Calculated properties

formula & symmetry & case & method & κ$_{l}$,avg (grain size 20 nm, T = 300 K, BTE/HSE06, mass of one species changed) [W/m·K] \\
\hline
WTe3O12 & P-1 & temperature: 300, grain: 20, mass of: O, mass: 64.0 & Boltzmann equation in the hybrid HSE06, with O's mass set to 64 & 6.46 \\